La2Ce4O11 in P21/c by DFT (r2SCAN) => conventional cell volume (68 atoms) 1019 Å³
Sc2W in P4/nmm by DFT (r2SCAN) => conventional cell volume (Z = 8) 524.4 Å³, volume per atom 21.85 Å³
La3RhIn3Sn2 in P-62m by DFT (PBEsol) => conventional cell volume (9 atoms) 232.1 Å³
AgZn2GaS4 in I-42m by hybrid DFT (HSE06) => conventional cell volume 333.3 Å³, number of formula units Z 2, volume per atom 20.83 Å³
K4PH in C2/c by r2SCAN+rVV10 => conventional cell volume (Z = 4) 834.0 Å³
Rb3La3S3Te2Se in Cm by DFT (r2SCAN) => conventional cell volume (Z = 2) 833.7 Å³
ordered CoPtGe0.5Si1.5 in Pm by DFT (PBEsol) => conventional cell volume 106.9 Å³, number of atoms in the cell 8, volume per atom 13.36 Å³
AlB2-type ZrB2 by DFT (r2SCAN) => conventional cell volume 30.84 Å³, number of atoms in the cell 3
Y2ScTl3 in P-3m1 by DFT (r2SCAN) => conventional cell volume 154.7 Å³, number of formula units Z 1
ordered W0.5Mo0.5 in R3 by EAM (force field) => conventional cell volume (hexagonal axes) 397.2 Å³, number of atoms in the cell 24, volume per atom 16.55 Å³
SrV2PdS8 in P-3 by DFT (r2SCAN) => conventional cell volume (Z = 1) 261.9 Å³
Mg11Mn6Fe6O32 in R32 by r2SCAN+U => conventional cell volume (hexagonal axes) 1747 Å³, number of atoms in the cell 165
Ag2CdSnTe4 in I-4 by hybrid DFT (HSE06) => conventional cell volume 547.4 Å³, number of atoms in the cell 16
TaAl3 in P63/mmc by DFT (r2SCAN) => conventional cell volume (8 atoms) 126.2 Å³
Mg2TaN3 in C2/c by DFT (r2SCAN) => conventional cell volume 293.9 Å³, number of atoms in the cell 24, volume per atom 12.24 Å³
zinc-blende CdS in F-43m by PET-MAD-S 1.6 (machine-learned potential) => conventional cell volume 202.9 Å³, number of atoms in the cell 8, volume per atom 25.36 Å³
CsKCl2F4 in R-3m by hybrid DFT (HSE06) => conventional cell volume (hexagonal axes) 655.2 Å³, number of atoms in the cell 24
Nb3Al2C in P4132 by DFT (PBEsol) => conventional cell volume (Z = 4) 350.9 Å³
Ra2PrInSe5 in Cmc21 by r2SCAN+rVV10 => conventional cell volume (Z = 4) 1159 Å³
Pt3Be2Te2 in R-3m by rev-vdW-DF2 => conventional cell volume (hexagonal axes, 21 atoms) 361.0 Å³, volume per atom 17.19 Å³
2D layered Cs3Sb2I9 by DFT (r2SCAN) => conventional cell volume (14 atoms) 662.9 Å³, volume per atom 47.35 Å³
TaNbSi in P4/mbm by DFT (r2SCAN) => conventional cell volume (Z = 4) 193.9 Å³
Mn2FeGe3 in Cmmm by DFT (PBEsol) => conventional cell volume 171.2 Å³, number of formula units Z 2
Zr2Ni4AlSb in C2/m by DFT (r2SCAN) => conventional cell volume (Z = 2) 242.8 Å³, volume per atom 15.18 Å³